{"formula": "C7H3 glass (2.425 g/cm3)", "xc": "r2SCAN+rVV10", "remark": "a learned potential made the glass; the glass is under strong stress", "harmonic c_V at 100 K [J/(g K)]": 0.109, "harmonic c_V at 150 K [J/(g K)]": 0.253, "harmonic c_V at 200 K [J/(g K)]": 0.425, "harmonic c_V at 250 K [J/(g K)]": 0.612, "harmonic c_V at room temperature [J/(g K)]": 0.801, "harmonic c_V at 400 K [J/(g K)]": 1.16}
{"formula": "Ag2O (silver oxide)", "sg": "R-3m", "xc": "HSE06+D3(BJ)", "calculated bandgap energy [eV]": 0.0, "lab value": "Ag2O (Pn-3m): band gap 1.2 eV (300 K)"}
{"formula": "In–Si–Te glass (20 at.% In, 29 at.% Si and 51 at.% Te)", "xc": "r2SCAN with HSE06's shift", "remark": "a learned potential made the glass", "RI at 1550 nm": 3.512}
{"formula": "Hg3Se2Cl2", "sg": "I213", "xc": "r2SCAN+rVV10", "ΔH_f [eV per atom]": -0.6}
{"formula": "intermetallic Sc6Ru5Ga", "sg": "Immm", "xc": "r²SCAN", "real part of the dielectric constant at a wavelength of 633 nm": 0.16, "Im(ε) at 633 nm": 14}
{"formula": "intermetallic RhPd4Pt5", "sg": "P4/mmm", "xc": "r²SCAN", "450 nm reflectance [%]": 70, "550 nm reflectance [%]": 75, "633 nm reflectance [%]": 78, "650 nm reflectance [%]": 78}
{"formula": "intermetallic Y2IrAuGa4", "sg": "Amm2", "xc": "r²SCAN", "bulk modulus B_0 [GPa]": 111}
{"formula": "Cs2Te3", "sg": "Cmc21", "case": "holes", "xc": "HSE06 + spin-orbit coupling", "Seebeck coefficient at 600 K and a carrier concentration of 1e+18 cm⁻³ [uV/K]": 724, "Seebeck coefficient at 600 K and a carrier concentration of 1e+19 cm⁻³ [uV/K]": 526, "Seebeck coefficient at 600 K and a carrier concentration of 1e+20 cm⁻³ [uV/K]": 327, "Seebeck coefficient at 600 K and a carrier concentration of 1e+21 cm⁻³ [uV/K]": 129}
{"formula": "SrCuOF", "sg": "P4/nmm", "xc": "HSEsol", "calculated smallest direct gap [eV]": 1.589}
{"formula": "SrCaAg4Ge2S8", "sg": "P222", "xc": "HSE", "calculated bandgap energy [eV]": 1.3}
{"formula": "BiSBr", "sg": "P21/m", "xc": "r2SCAN+D3(BJ)", "hole effective mass m_h* harmonically averaged over directions [m_0]": 1.770}
{"formula": "Zr3O3N2", "sg": "Cmcm", "case": "electrons", "xc": "r2SCAN + spin-orbit coupling", "Seebeck coefficient at 600 K and a carrier concentration of 1e+18 cm⁻³ [uV/K]": -666, "Seebeck coefficient at 600 K and a carrier concentration of 1e+19 cm⁻³ [uV/K]": -468, "Seebeck coefficient at 600 K and a carrier concentration of 1e+20 cm⁻³ [uV/K]": -274, "Seebeck coefficient at 600 K and a carrier concentration of 1e+21 cm⁻³ [uV/K]": -105}